Q: What does linear response in r2SCAN give for rhombohedral AlTi4N5 (R-3m) (spin-orbit: if heavy)?
A: The electron-phonon coupling constant λ is 0.67.